Calculated properties

| compound | symmetry | system | theory | remark | result |
|---|---|---|---|---|---|
| Au₅LaS₄ | P1̄ | - | r2SCAN shifted to the HSE06 gap | - | computed absorption onset relative to the band gap 0.15 eV; photon energy hν at the 10 per micron onset of direct absorption 2.24 eV; α_direct at λ = 589 nm 4.8 per μm; ideal solar conversion efficiency of a 0.5 micron thick PV cell without phonon-assisted absorption 24.2 % |
| AlGa₂BN₄ | P4̄2m | -0.75% biaxial strain in the (001) plane | LDA (VWN) | - | computed electronic band gap 3.0 eV |
| Mg₅AgO₆ | C2/m | - | r2SCAN | - | computed aV (lowest direct gap) 0.60 eV; volume dependence of the magnetic moment, ∂ln m/∂ln V 0.11; bulk modulus B 155 GPa |
| Cr4Ga2CN | P-3m1 | - | r2SCAN | - | mean Bader charge on chromium atoms 1.02 e; mean Bader charge on gallium atoms -0.48 e; mean Bader charge on carbon atoms -1.54 e; mean Bader charge on nitrogen atoms -1.59 e |
| NbNaSe₂ | P6₃/mmc | - | r2SCAN + spin-orbit coupling | The undoped crystal's own electrons and holes change the coefficient by 10 μV/K or more up to 10¹⁸ per cm³ at 600 K and up to 10¹⁹ at 900 K, and the second set's often at heavier doping and lower temperature too. Those values hang on the gap, and on giving electrons and holes the same relaxation time. r2SCAN usually makes a gap too narrow. HSE06 gives these bands a gap of 0.97 eV | undoped conductivity σ along lattice vector a divided by scattering time τ at 600 K 0.0088 ×10¹⁸ per Ω m s; undoped conductivity σ along lattice vector a divided by scattering time τ at 900 K 0.16 ×10¹⁸ per Ω m s; c-axis electrical conductivity per relaxation time σ/τ of the undoped material at 600 K 0.013 ×10¹⁸ per Ω m s |
| LaMg3As3 | R-3 | - | r2SCAN+rVV10 | - | electron DOS mass mde 2.8 m₀; conduction band effective density of states Nc at 300 K 1.2e+20 per cm³; gap to the next-higher conduction band 0.31 eV; mh* 0.46 m₀; density of states effective mass of holes 0.59 m₀; Nv at 300 K 1.1e+19 per cm³ |
| InY₂Si₂ | Pbam | - | r2SCAN | - | small-sphere absorption in water over the 400–700 nm range 13 μm²/μm³; small-sphere absorption in water over the 700–1350 nm range 4.7 μm²/μm³ |
| In₅Rh₂Y | Immm | - | r2SCAN | - | R at λ = 450 nm 51 %; R at λ = 550 nm 56 %; R at λ = 633 nm 57 %; R at λ = 650 nm 56 % |
| ordered Hg₀.₅Zn₀.₅CrO₄ | P3̄m1 | - | HSE06 | - | computed electronic band gap 3.1 eV |
| RuBa₂OF₆ | Cc | - | r2SCAN shifted to the HSE06 gap | The value of electronic_permittivity lies beyond what a crystal can have, so it's doubtful | clamped-ion dielectric permittivity ε(∞) 82.2; long-wavelength Δn 13.819; double refraction for 589 nm light 1.625; photon energy hν at the 1 per micron onset of direct absorption 0.36 eV; computed absorption onset relative to the band gap 0.00 eV |
| VBa₃S₅ | Pnma | - | r2SCAN+rVV10 shifted to the HSE06 gap | - | long-wavelength limit of the optical refractive index n∞ 2.30; clamped-ion dielectric permittivity ε(∞) 5.31; real refractive index (589 nm) 2.46; long-wavelength Δn 0.037; double refraction for 589 nm light 0.062; photon energy hν at the 1 per micron onset of direct absorption 1.97 eV |
| La₄NSeS₂ | P2/m | - | r2SCAN | - | DOS(EF) 0.45 per eV per atom |
| CuTmEuS₃ | Cmcm | - | r2SCAN | - | electron band mass 0.81 m₀ |
| ScAuSrSe₃ | Pnma | - | r2SCAN | - | EFG Vzz (Sr) 2.83 ×10²¹ V/m²; EFG asymmetry parameter η at the Sr site 0.20; Sr quadrupolar coupling magnitude 20.9 MHz; highest nuclear quadrupole resonance frequency of strontium 3.47 MHz; EFG Vzz (Sc) -1.40 ×10²¹ V/m²; EFG asymmetry parameter η at the Sc site 0.58 |
| PtZrSi | Pnma | - | r2SCAN | may be too low, without LO-TO splitting | phonon cutoff frequency 388 cm⁻¹ |
| C₁₀H₁₀Br₂CdN₂S₂ | Fdd2 | - | r2SCAN + spin-orbit coupling | - | hole-band spin splitting 1 meV; conduction-band spin splitting 0.00 meV |
| SnAu₂BaSe₄ | I222 | - | r2SCAN | - | enthalpy of formation -0.8 eV per atom |
| Gd7LuO12 | I212121 | - | HSE06 | - | clamped-ion dielectric permittivity ε(∞) 3.73; n 1.93; birefringence magnitude 0.001; sub-bandgap reflectance 0.101; electronic dipole polarizability 35.3 Å³ per formula unit |
| Co8N | Fm-3m | - | PBEsol+DMFT | - | computed electronic band gap 0.0 eV |
| NbTl₂CsBr₈ | P2/m | - | r2SCAN+rVV10 | - | electron DOS mass mde 3.9 m₀; conduction band effective density of states Nc at 300 K 1.9e+20 per cm³; gap to the next-higher conduction band 0.03 eV; mh* 0.90 m₀; density of states effective mass of holes 1.7 m₀; Nv at 300 K 5.6e+19 per cm³ |
| CS₂O₃F₂(011̄3) slab | P3₁21 | - | r2SCAN+D4 | - | surface IP 6.7 eV |
| TaYLa₂O₇ | Cmcm | - | r2SCAN | has imaginary modes | clamped-ion dielectric permittivity ε(∞) 4.40; n 2.10; birefringence magnitude 0.029; sub-bandgap reflectance 0.126; electronic dipole polarizability 20.4 Å³ per formula unit; highest polar LO phonon frequency 690 cm⁻¹ |
| AlIrFeV | F4̄3m | - | r2SCAN | - | cell volume per atom 13 A^3/atom |
| InCu₂Y | P6₃/mmc | - | r2SCAN | - | Y 4d partial density of states at the Fermi level per eV per Y atom 1.11; Cu 3d partial density of states at the Fermi level per eV per Cu atom 0.13; In 5s partial density of states at the Fermi level per eV per In atom 0.023; In 5p partial density of states at the Fermi level per eV per In atom 0.59 |
| LiMgCrO4 | Cmcm | - | r2SCAN+U | - | hull distance 59 meV per atom; volumetric mass density 3.31 g/cm³ |
| Sr4InSi | C2/c | - | r2SCAN | - | EFG Vzz (In) 8.82 ×10²¹ V/m²; EFG asymmetry parameter η at the In site 0.90; In quadrupolar coupling magnitude 165 MHz; highest nuclear quadrupole resonance frequency of indium 25.6 MHz; EFG Vzz (Si) 6.40 ×10²¹ V/m²; EFG asymmetry parameter η at the Si site 0.17 |
| Cd₀.₃₁₂₅Mg₀.₆₈₇₅S/germanium heterostructure (substrate: GaAs(110)) | - | - | HSE06 + spin-orbit coupling | - | hole barrier from Cd₀.₃₁₂₅Mg₀.₆₈₇₅S into Ge -2.693 eV; computed band gap of Cd₀.₃₁₂₅Mg₀.₆₈₇₅S 3.524 eV; computed band gap of Ge 0.711 eV |
| ordered Mg₀.₅Hg₀.₅O | R3̄m | Hg monovacancy (V_Hg) | r2SCAN with HSE06 band edges | - | no-phonon line energy for hole trapping by the defect in charge state 0 1.81 eV |
| Fe₄VSc₃ | R3̄m | - | PBEsol | - | density of states within about 0.2 eV of the Fermi energy 0.882 states/eV per atom; spin polarization near the Fermi level -45.54 %; largest local spin magnetic moment μ_spin 0.452 μB |
| Cr₃Co₅O₁₆ | Cm | - | HSE06 | - | computed minimum direct energy gap 0.79 eV |
| NbBa₂O₃N | Cmcm | - | r2SCAN | - | c-axis electron effective mass 0.17 m₀; b-axis electron effective mass 0.30 m₀ |
| chalcopyrite zinc germanium diphosphide | - | Al substituting for Ge (Al_Ge) | r2SCAN with HSE06 band edges | - | trap level Et − Ev (0/-1) 0.03 eV; trap depth Ec − Et (0/-1) 1.86 eV |